Q: What does r2SCAN meta-GGA give for tetragonal LaPtCuGa2 in P4/nmm, tetragonal?
A: The ε_2^inter(0.5 eV) is 75, the ε_2^inter(0.75 eV) is 46, the ε_2^inter(1 eV) is 33, the ε_2^inter(1.25 eV) is 28, the ε_2^inter(1.5 eV) is 21 and the ε_2^inter(2 eV) is 15.

Q: What does Eliashberg theory (on r²SCAN's linear response, with PBEsol's spin-orbit correction) give for tetragonal Th2CN in P4/mmm, tetragonal?
A: The γ (r2SCAN, with SOC correction if any) is 6.41 mJ/(mol K²), the r2SCAN superconducting critical temperature from the anisotropic Eliashberg equations with any spin–orbit coupling (SOC) correction applied is 7.0 K, the EPC constant λ is 0.73, the isotropic Eliashberg T_c is 8.6 K, the r2SCAN Fermi-surface spread of the superconducting gap Δ_k, including any spin-orbit correction is 48 % and the intrinsic London penetration depth from r²SCAN, with any correction for spin-orbit coupling is 57 nm.